DFT (r2SCAN) run on ZrIrSn [F-43m] finished: magnetic moment = 0.00 μB per formula unit
DFT (r2SCAN) run on Ce2Ta3Nb3Se6S6 [P-62m] (remark: the magnetic order is undecided) finished: net moment = 2.0 μB per formula unit
r2SCAN+rVV10 run on Cs8PdI6 [Fm-3m] finished: magnetic moment per formula unit = 0.00 μB
DFT (r2SCAN) run on MnPd2O6 [Pnnm] finished: magnetic moment per formula unit = 0.00 μB
vdW-DF-cx run on Y2TiIrSi2 [P-4m2] (remark: another spin order may be lower) finished: total spin moment per formula unit = 0.89 μB
DFT (r2SCAN) run on ThCuAsP [P4/nmm] finished: magnetic moment = 0.00 μB per formula unit
DFT (r2SCAN) run on HfVN2 [P4/mmm] (remark: not the ground state) finished: total magnetic moment = 2.12 μB per formula unit
DFT (r2SCAN) run on SrCN2 [I4/mcm] finished: net magnetic moment per formula unit = 0.00 μB